Simulation summary

r²SCAN predicts that TaNbW2 (P4/mmm, No. 123) has a D(E) averaged from about 0.2 eV below to about 0.2 eV above EF of 0.702 states/eV per atom and a ⟨vF⟩ of 6.560 10⁵ m/s.

GGA-PBEsol predicts that YNaSSe (Cmm2, No. 35) (same cell size and shape as YAgSSe) has a min. optical phonon freq. at Γ (imag. as negative) of -71.58 cm-1.

r²SCAN gives Sr2Au3Ga6 (P-62m, No. 189) an absorption cross section per particle volume (C_abs/V) for a small sphere immersed in water, 400 to 700 nm of 18 μm²/μm³ and an absorption cross section per particle volume (C_abs/V) for a small sphere immersed in water, 700 to 1350 nm of 4.3 μm²/μm³.

r²SCAN predicts that BaNiH3 (Pm-3m, No. 221) has a volume per atom of 11 Å3/atom.